Calculations on TiMnPb [P6₃/mmc] with MS-PBEl (remark: doubtful) yield a cell volume of 112.6 Å³, a number of formula units Z of 2 and a volume per atom of 18.77 Å³.